Simulation summary

PbYbCuSe3 (space group Pnma) by DFT (r2SCAN) => shortest Cu–Se distance 2.42 Å, shortest Yb–Se distance 2.84 Å, shortest Pb–Se distance 3.10 Å
Bi₂YO₄Cl (space group P4/mmm) by DFT (r2SCAN) => shortest Bi–O distance 2.23 Å, shortest Y–O distance 2.37 Å, shortest Bi–Cl distance 3.38 Å
In₃Pd₄Sc (space group I4/mmm) by DFT (r2SCAN) => shortest Pd–In distance 2.83 Å, shortest Sc–Pd distance 2.83 Å
TiV2Se6 (space group C2/m) by r2SCAN+rVV10 => shortest V–Se distance 2.45 Å, shortest Ti–Se distance 2.52 Å
Pd₂Ba₂Ge (space group Fdd2) by DFT (r2SCAN) => shortest Pd–Ge distance 2.61 Å, shortest Ba–Pd distance 3.23 Å
BiNa₂K₄P (space group P6̄m2) by r2SCAN+rVV10 => shortest Na–Bi distance 3.15 Å, shortest Na–P distance 3.15 Å, first-neighbor distance r(K–K) 3.29 Å, shortest K–P distance 3.43 Å
Ca₃La₃B₅O₁₅ (space group P6₃mc) by DFT (r2SCAN) => shortest B–O distance 1.36 Å, shortest Ca–O distance 2.31 Å, shortest La–O distance 2.50 Å
Ag₂Rb₃O₄ (space group Cmcm) by DFT (r2SCAN) => shortest Ag–O distance 2.01 Å, shortest Rb–O distance 2.76 Å
Ba₃Ge₂Te₆ (space group I4/mmm) by r2SCAN+rVV10 => shortest Ge–Te distance 2.61 Å, shortest Ba–Te distance 3.49 Å
Ga₂RuY (space group Pnma) by DFT (r2SCAN) => shortest Ru–Ga distance 2.51 Å, shortest Y–Ru distance 2.83 Å
Rb3BiV2O8 (space group P-3m1) by DFT (r2SCAN) => shortest V–O distance 1.65 Å, shortest Bi–O distance 2.34 Å, shortest Rb–O distance 2.72 Å
MoAg₂O₅ (space group C2/c) by DFT (r2SCAN) => shortest Mo–O distance 1.76 Å, shortest Ag–O distance 2.08 Å
PtFe₄Ti₅ (space group P4/mmm) by DFT (r2SCAN) => shortest Ti–Fe distance 2.54 Å, shortest Ti–Pt distance 2.73 Å
GaNi₁₂B₅ (space group Immm) by DFT (r2SCAN) => first-neighbor distance r(B–B) 1.78 Å, shortest Ni–B distance 1.97 Å, shortest Ni–Ga distance 2.40 Å
Sr2Mg3InSn4 (space group P-4m2) by DFT (r2SCAN) => shortest Mg–Sn distance 2.77 Å, shortest In–Sn distance 2.96 Å, shortest Sr–Mg distance 3.70 Å
USr₃N₄ (space group P2/c) by DFT (r2SCAN) => shortest U–N distance 2.16 Å, shortest Sr–N distance 2.53 Å